Calculated properties

We ran HSE06 on a S self-interstitial (Sᵢ) in BiScS₃ (P2₁/m) (remark: further charges may be stable) and found that its (2+/0) thermodynamic transition level above the valence band edge is 0.59 eV, its (2+/0) thermodynamic transition level below the conduction band edge is 1.22 eV, its (0/2−) thermodynamic transition level above the valence band edge is 1.39 eV and its (0/2−) thermodynamic transition level below the conduction band edge is 0.42 eV.
When NaSm₃SiS₇ (P6₃) is calculated with r²SCAN (remark: signs depend on the cell's orientation), the electronic contribution to the Pockels coefficient r33 is -0.31 pm/V, the electronic contribution to the Pockels coefficient r13 is -0.07 pm/V, the electronic contribution to the Pockels coefficient r41 is 0.00 pm/V and the electronic contribution to the Pockels coefficient r51 is -0.07 pm/V.
When Sr4Pd2Ga3 (C2/m) is calculated with r²SCAN, the hyperbolic bandwidth is 0.00 eV and the mean imaginary part of the interband dielectric function from 800 to 2500 nm is 36.
When Pd₈Ga₂As (C2/m) is calculated with r²SCAN, the elastic constant C44 is 50.1 GPa, the elastic constant C55 is 29.9 GPa, the elastic constant C66 is 44.8 GPa, the elastic constant C15 is -21.0 GPa, the elastic constant C25 is 11.6 GPa and the elastic constant C35 is 5.4 GPa.
We ran r²SCAN on NdCo₁₂B₆ (R3̄m) and found that its E_form is -0.2 eV atom⁻¹.
We ran r²SCAN+rVV10 on AgGeSbO₅ (Pna2₁) (temperature: 300) and found that its proportion of heat-carrying phonon scattering due to four-phonon interactions in an r2SCAN BTE calculation at 300 K is 20.2 % and its mean free path above which phonons carry half of the heat at 300 K (Boltzmann transport, r²SCAN) is 1.3 nm.
We ran RPA@r²SCAN on BeAl2SiN4 (I-42m) and found that its E_form is -1.4 eV atom⁻¹.
We ran PBEsol on HgZr₂Mo (P4/mmm) and found that its calculated energy gap is 0.0 eV.
We ran r²SCAN on Ag₁₂GaSn₃ (P4/mmm) and found that its compression modulus is 90 GPa.
We ran r²SCAN+rVV10 on a Ru₂B₃(101̄2) (P6₃/mmc)/NbRu(101) (P4/mmm) stack and found that its interface separation energy is 5.49 J m⁻², its shortest distance across the interface is 2.21 angstrom and its junction contact potential is 0.60 eV.
We ran HSE06 + spin-orbit coupling on holes in NaBrO₃ (sodium bromate) (P2₁3) (remark: The holes are so heavy that they may hop rather than move in bands, which the calculation assumes) and found that its thermoelectric power at 900 K and a carrier density of 1e+18 cm⁻³ is 837 μV/K, its thermoelectric power at 900 K and a carrier density of 1e+19 cm⁻³ is 638 μV/K, its thermoelectric power at 900 K and a carrier density of 1e+20 cm⁻³ is 439 μV/K and its thermoelectric power at 900 K and a carrier density of 1e+21 cm⁻³ is 237 μV/K.
We ran r²SCAN on monoclinic aluminum niobate(100) (terminated by O over Nb) and found that its outward shift δz of outer O atoms with respect to mid-slab is -0.18 angstrom.
When Ac₄Rh₃ (C2/m) is calculated with r²SCAN, the calculated band gap in the presence of spin-orbit coupling is 0.00 eV.
When NbMo (Pm3̄m) is calculated with M11-L, the density of states within about 0.2 eV of the Fermi energy is 0.750 states/eV per atom and the average band velocity magnitude at EF is 6.484 10⁵ m/s.
We ran r²SCAN+rVV10 on Ba(NH₃)₂Se₂ (P1̄) and found that its electron effective mass parallel to the layers is 0.83 m_e, its electron density-of-states effective mass is 0.70 m_e, its effective density of states in the conduction band at 300 K is 1.5e+19 cm^-3, its ΔE to next CB is 0.36 eV, its hole effective mass is 1.4 m_e and its mh* (∥ layers) is 0.95 m_e.
When Zn₄SeTe₃ (P4̄m2) is calculated with HISS, the calculated energy gap is 2.5 eV.